{"formula": "triclinic tribarium tungstate (Ba₃WO₆)", "sg": "P-1", "xc": "r²SCAN", "stiffness coefficient c44 [GPa]": 12.7, "stiffness coefficient c55 [GPa]": 39.5, "stiffness coefficient c66 [GPa]": 42.4, "stiffness coefficient c14 [GPa]": 5.5, "stiffness coefficient c15 [GPa]": -10.1, "stiffness coefficient c16 [GPa]": -5.0}
{"formula": "tokyoite (Ba₂MnV₂O₈(OH))", "xc": "r2SCAN+U", "stiffness coefficient c44 [GPa]": 36.2, "stiffness coefficient c55 [GPa]": 35.7, "stiffness coefficient c66 [GPa]": 43.8, "stiffness coefficient c15 [GPa]": -17.2, "stiffness coefficient c25 [GPa]": -4.7, "stiffness coefficient c35 [GPa]": -2.5}
{"formula": "orthorhombic Sc₄Sb₃As", "sg": "Cmmm", "xc": "r²SCAN", "stiffness coefficient c44 [GPa]": 33.0, "stiffness coefficient c55 [GPa]": 70.0, "stiffness coefficient c66 [GPa]": 32.6}
{"formula": "Y8CoZn2", "sg": "C2/m", "xc": "r²SCAN", "stiffness coefficient c46 [GPa]": 2.7}
{"formula": "phase Pi (Al₃Si₂O₇(OH)₃)", "xc": "r²SCAN", "stiffness coefficient c45 [GPa]": -3.5, "stiffness coefficient c46 [GPa]": 2.0, "stiffness coefficient c56 [GPa]": -6.9}
{"formula": "orthorhombic Ti₆WSn", "sg": "Amm2", "xc": "r²SCAN", "stiffness coefficient c11 [GPa]": 179, "stiffness coefficient c12 [GPa]": 126, "stiffness coefficient c13 [GPa]": 70.3, "stiffness coefficient c22 [GPa]": 168, "stiffness coefficient c23 [GPa]": 94.9, "stiffness coefficient c33 [GPa]": 213}
{"formula": "orthorhombic Rh₂InP", "sg": "Pmmn", "xc": "r²SCAN", "stiffness coefficient c44 [GPa]": 60.1, "stiffness coefficient c55 [GPa]": 65.8, "stiffness coefficient c66 [GPa]": 82.5}
{"formula": "orthorhombic BaLa₂Cr₂TiO₉", "sg": "Cmmm", "xc": "r2SCAN+U", "stiffness coefficient c11 [GPa]": 342, "stiffness coefficient c12 [GPa]": 119, "stiffness coefficient c13 [GPa]": 105, "stiffness coefficient c22 [GPa]": 354, "stiffness coefficient c23 [GPa]": 107, "stiffness coefficient c33 [GPa]": 363}
{"formula": "BaLa2ZnS5", "sg": "I4/mcm", "xc": "r²SCAN", "stiffness coefficient c11 [GPa]": 102, "stiffness coefficient c12 [GPa]": 44.4, "stiffness coefficient c13 [GPa]": 39.8, "stiffness coefficient c33 [GPa]": 114, "stiffness coefficient c44 [GPa]": 36.3, "stiffness coefficient c66 [GPa]": 38.3}
{"formula": "MgSb2S4", "sg": "C2/m", "xc": "r2SCAN+rVV10", "stiffness coefficient c44 [GPa]": 7.0, "stiffness coefficient c55 [GPa]": 7.1, "stiffness coefficient c66 [GPa]": 30.3, "stiffness coefficient c15 [GPa]": 0.2, "stiffness coefficient c25 [GPa]": 0.3, "stiffness coefficient c35 [GPa]": 3.1}
{"formula": "Sn2P5O15", "sg": "Pc", "xc": "r²SCAN", "stiffness coefficient c11 [GPa]": 61.2, "stiffness coefficient c12 [GPa]": 23.0, "stiffness coefficient c13 [GPa]": 27.8, "stiffness coefficient c22 [GPa]": 80.6, "stiffness coefficient c23 [GPa]": 38.6, "stiffness coefficient c33 [GPa]": 80.0}
{"formula": "tetragonal Y₂Ti₂O₅Te₂", "sg": "I4/mmm", "xc": "r2SCAN+rVV10", "stiffness coefficient c11 [GPa]": 154, "stiffness coefficient c12 [GPa]": 72.8, "stiffness coefficient c13 [GPa]": 34.5, "stiffness coefficient c33 [GPa]": 53.0, "stiffness coefficient c44 [GPa]": 24.0, "stiffness coefficient c66 [GPa]": 84.5}